DFT results

GaAl2Sb3 (gallium aluminum antimonide) (Cc, no. 9), 600 K by r2SCAN+rVV10 -> size of cubic forces relative to harmonic forces in per cent for classical thermal motion 24, percentage contribution of four-phonon processes to the scattering of heat-carrying phonons 29
LaNiO4 (P-1, no. 2), 300 K by r2SCAN+U -> size of cubic forces relative to harmonic forces in per cent for classical thermal motion 17, percentage contribution of four-phonon processes to the scattering of heat-carrying phonons 7, percentage contribution of tunneling to thermal conductivity 3
W(PO4)F (C2/c), at 300 K by r2SCAN+U -> size of cubic forces relative to harmonic forces in per cent for classical thermal motion 14, percentage contribution of four-phonon processes to the scattering of heat-carrying phonons 25, percentage contribution of tunneling to thermal conductivity 7
MgVO2 (magnesium vanadium oxide) (Fd-3m, no. 227), 600 K by r2SCAN+U -> size of cubic forces relative to harmonic forces in per cent for classical thermal motion 21, percentage contribution of four-phonon processes to the scattering of heat-carrying phonons 10
Sc2Te5O13 (P-1), at 300 K by r2SCAN+rVV10 -> size of cubic forces relative to harmonic forces in per cent for classical thermal motion 15, percentage contribution of four-phonon processes to the scattering of heat-carrying phonons 7, percentage contribution of tunneling to thermal conductivity 20
CaZn2P2 (calcium zinc phosphide) (P-3m1, no. 164), 300 K by r²SCAN -> size of cubic forces relative to harmonic forces in per cent for classical thermal motion 21, percentage contribution of four-phonon processes to the scattering of heat-carrying phonons 7, percentage contribution of tunneling to thermal conductivity 2
SnGa4Sb2Te (I-42m, no. 121), 600 K by r2SCAN+rVV10 -> size of cubic forces relative to harmonic forces in per cent for classical thermal motion 25, percentage contribution of four-phonon processes to the scattering of heat-carrying phonons 22, percentage contribution of tunneling to thermal conductivity 3
CrAlMgO4 spinel (Imma, no. 74), 300 K by r2SCAN+U -> size of cubic forces relative to harmonic forces in per cent for classical thermal motion 13, percentage contribution of four-phonon processes to the scattering of heat-carrying phonons 2, percentage contribution of tunneling to thermal conductivity 1
CuSbTe2 (Pnma, no. 62), 300 K by r2SCAN+rVV10 -> size of cubic forces relative to harmonic forces in per cent for classical thermal motion 23, percentage contribution of four-phonon processes to the scattering of heat-carrying phonons 14, percentage contribution of tunneling to thermal conductivity 7
Mo2C (P-31m), at 300 K by r²SCAN -> size of cubic forces relative to harmonic forces in per cent for classical thermal motion 14, percentage contribution of four-phonon processes to the scattering of heat-carrying phonons 4, percentage contribution of tunneling to thermal conductivity 1
K2AlSO4F3 (Pbcn, no. 60), 300 K by r²SCAN -> size of cubic forces relative to harmonic forces in per cent for classical thermal motion 15
ZrAuIn intermetallic (F-43m, no. 216), 300 K by r²SCAN -> size of cubic forces relative to harmonic forces in per cent for classical thermal motion 15, percentage contribution of four-phonon processes to the scattering of heat-carrying phonons 6, percentage contribution of tunneling to thermal conductivity 0.00
Sr3Ca3TiS8 (strontium calcium titanium sulfide) (R-3m, no. 166), 300 K by r2SCAN+rVV10 -> size of cubic forces relative to harmonic forces in per cent for classical thermal motion 18, percentage contribution of four-phonon processes to the scattering of heat-carrying phonons 5, percentage contribution of tunneling to thermal conductivity 6
GdSF (P4/nmm, no. 129), 300 K by r²SCAN -> size of cubic forces relative to harmonic forces in per cent for classical thermal motion 14, percentage contribution of four-phonon processes to the scattering of heat-carrying phonons 5, percentage contribution of tunneling to thermal conductivity 4
Ca4LiB3N6 (Im-3m, no. 229), 300 K by r²SCAN -> size of cubic forces relative to harmonic forces in per cent for classical thermal motion 16, percentage contribution of four-phonon processes to the scattering of heat-carrying phonons 14
Ba2GaSnAs (barium gallium tin arsenide) (P2_1/m, no. 11), 300 K by r2SCAN+rVV10 -> size of cubic forces relative to harmonic forces in per cent for classical thermal motion 22, percentage contribution of four-phonon processes to the scattering of heat-carrying phonons 9, percentage contribution of tunneling to thermal conductivity 4